First-principles data

Q: What does HSE06 give for Sc<sub>3</sub>CoIn<sub>3</sub>Ge<sub>2</sub> (P-62m)?
A: The conventional cell volume (9 atoms) is 172.3 Å³.

Q: What does r²SCAN give for RbGeCl3 (Pna21)?
A: The unit-cell volume (20 atoms) is 634.2 Å³.

Task: estimate the MACE-MPA-0 (machine-learned potential) result for HfGa<sub>3</sub> (Fmmm).
Answer: unit-cell volume (16 atoms) 273.0 Å³

Q: What does r²SCAN give for C<sub>2</sub>Si (P3m1)?
A: The unit-cell volume (Z = 2) is 53.35 Å³ and the volume per atom is 8.892 Å³.

Task: estimate the r²SCAN result for Y<sub>3</sub>Ag<sub>2</sub>Al (P-3m1).
Answer: cell volume V (Z = 1) 143.1 Å³

Task: estimate the PBEsol result for Ru<sub>4</sub>TiAl<sub>3</sub> (Im-3m).
Answer: volume of the conventional unit cell (Z = 2) 214.4 Å³

Q: What does PBEsol give for SrPb<sub>3</sub>S<sub>2</sub>Se<sub>2</sub> (R-3m)?
A: The conventional cell volume (hexagonal axes) is 657.3 Å³, the number of formula units Z is 3 and the volume per atom is 27.39 Å³.

Q: What does r²SCAN give for Sc3IrSi3 (Pnma)?
A: The cell volume is 476.8 Å³ and the number of atoms in the cell is 28.

Task: estimate the HSE06 result for Ba<sub>3</sub>Tm<sub>4</sub>O<sub>9</sub> (R32).
Answer: volume of the conventional unit cell (hexagonal axes, 48 atoms) 781.0 Å³

Task: estimate the r²SCAN result for CuMn<sub>2</sub>Cr<sub>2</sub>O<sub>8</sub> (C2/m).
Answer: unit cell volume (26 atoms) 257.1 Å³ and volume per atom 9.890 Å³

Q: What does r²SCAN give for Sc<sub>2</sub>PtAlS (P4/nmm)?
A: The unit cell volume (Z = 2) is 179.5 Å³.

Task: estimate the r²SCAN result for LaLi<sub>2</sub>In (Fm-3m).
Answer: cell volume V 361.7 Å³, number of atoms in the cell 16 and volume per atom 22.60 Å³